First-principles data

## YScTe₃ (C2/c)
r2SCAN+rVV10 results
conventional cell volume (Z = 8): 1286 Å³
volume per atom: 32.15 Å³

## SiC (P6₃/mmc)
r2SCAN results
volume of the conventional unit cell (Z = 2): 33.22 Å³
volume per atom: 8.305 Å³

## Ga₂AlPAs₂ (P3m1)
SevenNet-l3i5 (machine-learned potential) results
cell volume V: 135.7 Å³
number of atoms in the cell: 6

## Ni₉ZnSn₂ (P4/mmm)
HSE06 results
remark: doubtful
volume of the conventional unit cell (12 atoms): 148.5 Å³
volume per atom: 12.37 Å³

## Ni12Ge3Sb (P4/mmm)
r2SCAN results
cell volume V (16 atoms): 182.6 Å³
volume per atom: 11.41 Å³

## FePt₂Pd₆ (C2/m)
r2SCAN results
unit-cell volume (18 atoms): 265.5 Å³

## Sc₂MgN (Cmcm)
r2SCAN results
conventional cell volume (Z = 4): 277.3 Å³

## RbSr₂I₄Br (I4/mcm)
r2SCAN+rVV10 results
volume of the conventional unit cell: 1220 Å³
number of atoms in the cell: 32

## Ca2CoRh2 (Immm)
r2SCAN results
unit cell volume: 197.3 Å³
number of formula units Z: 2

## cryolite (Na₃AlF₆)
vdW-DF3-opt2 results
conventional cell volume (20 atoms): 235.0 Å³

## CO2 (Pbcn)
PET-OMAD-S+D3(BJ) (machine-learned potential) results
cell volume (12 atoms): 180.2 Å³

## Mg₂BeHgZn₂Te₆ (C2)
PET-OMAD-S (machine-learned potential) results
volume of the conventional unit cell (Z = 2): 708.9 Å³